At the r2SCAN meta-GGA level, cubic rhodium triphosphide (RhP₃) [Im3̄] (remark: metallic, and in good metals electrons carry most of the heat) shows a bulk over shear modulus of 1.49, a longitudinal sound speed of 7.81 km/s, a transverse sound speed of 4.65 km/s, a mean sound speed of 5.15 km/s, a Debye temperature of 607 K and a minimum lattice thermal conductivity of 1.5 W/(m K).
At the r2SCAN meta-GGA level, FeU2S5 [C2/c] shows a bulk over shear modulus of 2.17, a longitudinal sound speed of 4.43 km/s, a transverse sound speed of 2.37 km/s, a mean sound speed of 2.65 km/s, a Debye temperature of 288 K and a minimum lattice thermal conductivity of 0.68 W/(m K).
According to r2SCAN meta-GGA, cubic VFe₂Ru [F4̄3m] (remark: metallic, and in good metals electrons carry most of the heat) has a bulk over shear modulus of 2.00, a longitudinal sound speed of 6.15 km/s, a transverse sound speed of 3.37 km/s, a mean sound speed of 3.76 km/s, a Debye temperature of 480 K and a minimum lattice thermal conductivity of 1.3 W/(m K).
According to r2SCAN meta-GGA, monoclinic La₂RhZn [P2₁/m] (remark: metallic, and in good metals electrons carry most of the heat) has a bulk over shear modulus of 3.69, a longitudinal sound speed of 3.21 km/s, a transverse sound speed of 1.43 km/s, a mean sound speed of 1.61 km/s, a Debye temperature of 162 K and a minimum lattice thermal conductivity of 0.39 W/(m K).